Calculated properties

r2SCAN+rVV10 with HSE06 band edges gives P63/mmc LaSeF(0001) on F-43m BeSe(111)A a valence-band offset (LaSeF minus BeSe) of -0.0468 eV and a conduction-band offset (LaSeF minus BeSe) of -0.935 eV.

r2SCAN+rVV10 with HSE06 band edges gives hexagonal molybdenum disulfide (0001)/tetragonal AlInP2 (112) [zincblende (110)] a valence-band offset (MoS2 minus AlInP2) of 0.0675 eV and a conduction-band offset (MoS2 minus AlInP2) of -0.673 eV.

r2SCAN+rVV10 with HSE06 band edges predicts that α-Li2O (111)/orthorhombic barium carbonate (001) has a valence-band offset (Li2O minus BaCO3) of 1.82 eV and a conduction-band offset (Li2O minus BaCO3) of 2.22 eV.

r2SCAN+rVV10 with HSE06 band edges predicts that α-CaF2 (111)/monoclinic zinc pyrovanadate (110) has a valence-band offset (CaF2 minus Zn2V2O7) of -2.39 eV and a conduction-band offset (CaF2 minus Zn2V2O7) of 3.65 eV.

r2SCAN+rVV10 with HSE06 band edges predicts that cubic beryllium sulfide (110)/cubic ScNiBi (110) has a valence-band offset (BeS minus ScNiBi) of -2.69 eV and a conduction-band offset (BeS minus ScNiBi) of 1.19 eV.

r2SCAN+rVV10 with HSE06 band edges gives cubic tin telluride (111)/hexagonal lead iodide (0001) [4H polytype] a valence-band offset (SnTe minus PbI2) of 2.59 eV and a conduction-band offset (SnTe minus PbI2) of 0.642 eV.

r2SCAN+rVV10 with dielectric-dependent hybrid r2SCAN band edges predicts that tetragonal silver indium selenide (110)/cubic zinc telluride (110) (remark: not checked against measurements) has a valence-band offset (AgInSe2 minus ZnTe) of -0.33 eV and a conduction-band offset (AgInSe2 minus ZnTe) of -1.58 eV.

r2SCAN+rVV10 with HSE06 band edges predicts that cubic silver bromide (100)/orthorhombic tetraindium triselenide (010) has a valence-band offset (AgBr minus In4Se3) of -0.92 eV and a conduction-band offset (AgBr minus In4Se3) of 0.41 eV.

r2SCAN+rVV10 with HSE06 band edges predicts that rhombohedral sodium yttrium sulfide (0001)/trigonal CaMg2Bi2 (0001) has a valence-band offset (NaYS2 minus CaMg2Bi2) of -2.72 eV.

r2SCAN+rVV10 with HSE06 band edges gives P-4m2 InGaAs2(100) [zincblende (110)] on Fd-3m Ge(110) a valence-band offset (InGaAs2 minus Ge) of -0.444 eV and a conduction-band offset (InGaAs2 minus Ge) of -0.556 eV.

r2SCAN+rVV10 with HSE06 band edges gives silicon carbide (100) [F-43m]/tetragonal InGaAs2 (100) [zincblende (110)] a valence-band offset (SiC minus InGaAs2) of -1.35 eV and a conduction-band offset (SiC minus InGaAs2) of 0.31 eV.

r2SCAN+rVV10 with HSE06 band edges predicts that silica (101) [P41212]/rhombohedral cadmium chloride (0001) has a valence-band offset (SiO2 minus CdCl2) of 0.354 eV and a conduction-band offset (SiO2 minus CdCl2) of 3.05 eV.